First-principles data

With r2SCAN and r2SCAN+rVV10, we obtain for Sr5SeS4 (space group C2/m) a highest polar longitudinal frequency of 282 cm-1.

Calculations on triclinic Li₃BP₂O₈ (space group P-1, #2) with r2SCAN yield a highest polar longitudinal frequency of 1273 cm-1.

Calculations on orthorhombic SrCu₂O₃ (space group Cmmm, #65) with PBEsol+U yield a highest polar longitudinal frequency of 655 cm-1.

With r2SCAN+U and HSE06, we obtain for triclinic CaLa₂CrO₆ (space group P-1, #2) a highest polar longitudinal frequency of 717 cm-1.

With r2SCAN, we obtain for monoclinic YScGe₂O₇ (space group C2, #5) a highest polar longitudinal frequency of 945 cm-1.

Calculations on rhombohedral BaHgO₂ (space group R-3m, #166) with r2SCAN yield a highest polar longitudinal frequency of 707 cm-1.

With r2SCAN, we obtain for Sr3Al3TaSi2O14 (space group P321) a highest polar longitudinal frequency of 1050 cm-1.

With r2SCAN+U and HSE06, we obtain for LiLa2MoO6 (space group P21/c) a highest polar longitudinal frequency of 700 cm-1.

With r2SCAN, we obtain for triclinic Cs₂In₂(Te₄O₁₀)(TeO₃)₂ (space group P-1, #2) a highest polar longitudinal frequency of 789 cm-1.

Calculations on tetragonal CuGaSiSe₄ (space group I-4, #82) with r2SCAN yield a highest polar longitudinal frequency of 428 cm-1.

With PBEsol+U, we obtain for high-temperature tetragonal La₂NiO₄ a highest polar longitudinal frequency of 710 cm-1.

Calculations on hexagonal TlV₃O₆(SeO₃)₂ (space group P6₃, #173) with r2SCAN yield a highest polar longitudinal frequency of 970 cm-1.